DFT results

Within DFT (r2SCAN), MnRu4Al3 (Pmmm, no. 47) is found to have a resistivity times mean free path along worst axis of 14.8 ×10⁻¹⁶ Ω m² and a spin polarisation of current of -26 %.
Within DFT (r2SCAN), CrMn4Co3 (P4/mmm) is found to have a resistivity times mean free path along worst axis of 27.1 ×10⁻¹⁶ Ω m² and a spin polarisation of current of 66 %.
Mg2Ni2Ge (Immm, no. 71) was studied in DFT (r2SCAN), where its resistivity times mean free path along worst axis equals 27.5 ×10⁻¹⁶ Ω m².
Within r²SCAN+rVV10, SnAsTe3 (R3m) is found to have a resistivity times mean free path along worst axis of 26.8 ×10⁻¹⁶ Ω m².
LaScRh2Ga2 (P-3m1, no. 164) was studied in DFT (r2SCAN), where its resistivity times mean free path along worst axis equals 23.8 ×10⁻¹⁶ Ω m².
Nb12RhPt3 (Pmmm, no. 47) was studied in DFT (r2SCAN), where its resistivity times mean free path along worst axis equals 21.0 ×10⁻¹⁶ Ω m².
Mg3CuZn2 (Cmmm, no. 65) was studied in DFT (r2SCAN), where its resistivity times mean free path along worst axis equals 9.65 ×10⁻¹⁶ Ω m².
MgZr2Cu6 (P6/mmm) was studied in DFT (r2SCAN), where its resistivity times mean free path along worst axis equals 15.0 ×10⁻¹⁶ Ω m².
Sr2NiIr2 (Immm, no. 71) was studied in DFT (r2SCAN), where its resistivity times mean free path along worst axis equals 188 ×10⁻¹⁶ Ω m².
La8SbP3Te4 (R-3m, no. 166) was studied in r²SCAN+rVV10, where its resistivity times mean free path along worst axis equals 45.8 ×10⁻¹⁶ Ω m².
Hf2RuPt (Cmcm) was studied in DFT (r2SCAN), where its resistivity times mean free path along worst axis equals 83.9 ×10⁻¹⁶ Ω m².
Within DFT (r2SCAN), La6RhAu2 (P21/c, no. 14) is found to have a resistivity times mean free path along worst axis of 38.8 ×10⁻¹⁶ Ω m² and a spin polarisation of current of 5 %.
Within DFT (r2SCAN), RhPt3Ge2 (Pmc21, no. 26) is found to have a resistivity times mean free path along worst axis of 35.5 ×10⁻¹⁶ Ω m².
TaNbSe (P4/nmm, no. 129) was studied in r²SCAN+rVV10, where its resistivity times mean free path along worst axis equals 30.0 ×10⁻¹⁶ Ω m².
Within DFT (r2SCAN), Ti2V5Mo4 (C2/m, no. 12) is found to have a resistivity times mean free path along worst axis of 10.6 ×10⁻¹⁶ Ω m².
Within DFT (r2SCAN), Nb4AuC2O (P-6m2) is found to have a resistivity times mean free path along worst axis of 34.1 ×10⁻¹⁶ Ω m².